Computed values

1. MnSbO4 (Cmmm): r²SCAN+U energy above the ground-state hull 0.0 meV/atom, mass per unit volume 5.85 g cm⁻³, formation energy with SOC -1.823 eV atom⁻¹